Calculated properties

At the r2SCAN + spin-orbit coupling level, electrons in Ca4Bi2O (I4/mmm) (remark: The undoped crystal's own electrons and holes change the coefficient by 10 μV/K or more up to 10¹⁸ per cm³ at 900 K, and the second set's often at heavier doping and lower temperature too. Those values hang on the gap, and on giving electrons and holes the same relaxation time. r2SCAN usually makes a gap too narrow. HSE06 gives these bands a gap of 0.87 eV) shows a Seebeck coefficient at 300 K (doping 1e+18 per cm³) of -342 μV/K, a Seebeck coefficient at 300 K (doping 1e+19 per cm³) of -160 μV/K and a Seebeck coefficient at 300 K (doping 1e+20 per cm³) of -53 μV/K.

According to r2SCAN + spin-orbit coupling, p-type carriers in 8H-zinc sulphide (P63mc, No. 186) has a Seebeck coefficient at 300 K (doping 1e+18 per cm³) of 560 μV/K, a Seebeck coefficient at 300 K (doping 1e+20 per cm³) of 183 μV/K and a Seebeck coefficient at 300 K (doping 1e+21 per cm³) of 65 μV/K.

At the HSE06 + spin-orbit coupling level, electrons in the conduction band of LaCa2SbO6 (P21/c, No. 14) shows a Seebeck coefficient at 300 K (doping 1e+18 per cm³) of -467 μV/K, a Seebeck coefficient at 300 K (doping 1e+19 per cm³) of -273 μV/K, a Seebeck coefficient at 300 K (doping 1e+20 per cm³) of -113 μV/K and a Seebeck coefficient at 300 K (doping 1e+21 per cm³) of -63 μV/K.

According to HSE06 + spin-orbit coupling, electrons in the conduction band of potassium lead oxide K2Pb2O3 (I213, No. 199) has a Seebeck coefficient at 300 K (doping 1e+18 per cm³) of -418 μV/K, a Seebeck coefficient at 300 K (doping 1e+19 per cm³) of -223 μV/K, a Seebeck coefficient at 300 K (doping 1e+20 per cm³) of -78 μV/K and a Seebeck coefficient at 300 K (doping 1e+21 per cm³) of -25 μV/K.

According to r2SCAN + spin-orbit coupling, electrons in the conduction band of tarbuttite (zinc hydroxyphosphate) has a Seebeck coefficient at 300 K (doping 1e+18 per cm³) of -384 μV/K, a Seebeck coefficient at 300 K (doping 1e+19 per cm³) of -195 μV/K and a Seebeck coefficient at 300 K (doping 1e+20 per cm³) of -59 μV/K.

According to r2SCAN + spin-orbit coupling, p-type carriers in ordered Sr0.75Ca0.25Te (Cmmm, No. 65) has a Seebeck coefficient at 300 K (doping 1e+18 per cm³) of 460 μV/K, a Seebeck coefficient at 300 K (doping 1e+19 per cm³) of 266 μV/K, a Seebeck coefficient at 300 K (doping 1e+20 per cm³) of 102 μV/K and a Seebeck coefficient at 300 K (doping 1e+21 per cm³) of 28 μV/K.

At the r2SCAN + spin-orbit coupling level, p-type carriers in barium neodymium bismuth oxide Ba2NdBiO6 (C2/m, No. 12) shows a Seebeck coefficient at 300 K (doping 1e+18 per cm³) of 751 μV/K, a Seebeck coefficient at 300 K (doping 1e+19 per cm³) of 553 μV/K, a Seebeck coefficient at 300 K (doping 1e+20 per cm³) of 360 μV/K and a Seebeck coefficient at 300 K (doping 1e+21 per cm³) of 187 μV/K.

According to HSE06 + spin-orbit coupling, electrons in the conduction band of Ag3SF (R3, No. 146) has a Seebeck coefficient at 300 K (doping 1e+18 per cm³) of -348 μV/K, a Seebeck coefficient at 300 K (doping 1e+19 per cm³) of -164 μV/K and a Seebeck coefficient at 300 K (doping 1e+20 per cm³) of -47 μV/K.

According to HSE06 + spin-orbit coupling, p-type carriers in ordered Mg0.8Cd0.2Te (P3m1, No. 156) has a Seebeck coefficient at 300 K (doping 1e+18 per cm³) of 353 μV/K, a Seebeck coefficient at 300 K (doping 1e+19 per cm³) of 164 μV/K, a Seebeck coefficient at 300 K (doping 1e+20 per cm³) of 61 μV/K and a Seebeck coefficient at 300 K (doping 1e+21 per cm³) of 25 μV/K.

According to HSE06 + spin-orbit coupling, electrons in the conduction band of dilithium biphenyldicarboxylate (P21/c, No. 14) has a Seebeck coefficient at 300 K (doping 1e+18 per cm³) of -684 μV/K, a Seebeck coefficient at 300 K (doping 1e+19 per cm³) of -486 μV/K and a Seebeck coefficient at 300 K (doping 1e+20 per cm³) of -289 μV/K.

At the r2SCAN + spin-orbit coupling level, electrons in the conduction band of titanium nickel ruthenium antimonide Ti2NiRuSb2 (I-42d, No. 122) (remark: The undoped crystal's own electrons and holes change the coefficient by 10 μV/K or more up to 10¹⁹ per cm³ at 600 K and up to 10²⁰ at 900 K, and the second set's often at heavier doping and lower temperature too. Those values hang on the gap, and on giving electrons and holes the same relaxation time. HSE06 gives these bands a gap of 0.75 eV) shows a Seebeck coefficient at 300 K (doping 1e+18 per cm³) of -560 μV/K, a Seebeck coefficient at 300 K (doping 1e+19 per cm³) of -363 μV/K, a Seebeck coefficient at 300 K (doping 1e+20 per cm³) of -178 μV/K and a Seebeck coefficient at 300 K (doping 1e+21 per cm³) of -54 μV/K.

At the r2SCAN + spin-orbit coupling level, p-type carriers in lithium niobium oxide Li2NbO3 (C2/m, No. 12) (remark: The undoped crystal's own electrons and holes change the coefficient by 10 μV/K or more up to 10¹⁸ per cm³ at 600 K and up to 10¹⁹ at 900 K, and the second set's often at heavier doping and lower temperature too. Those values hang on the gap, and on giving electrons and holes the same relaxation time. r2SCAN usually makes a gap too narrow. HSE06 gives these bands a gap of 1.64 eV) shows a Seebeck coefficient at 300 K (doping 1e+18 per cm³) of 627 μV/K, a Seebeck coefficient at 300 K (doping 1e+19 per cm³) of 430 μV/K, a Seebeck coefficient at 300 K (doping 1e+20 per cm³) of 238 μV/K and a Seebeck coefficient at 300 K (doping 1e+21 per cm³) of 93 μV/K.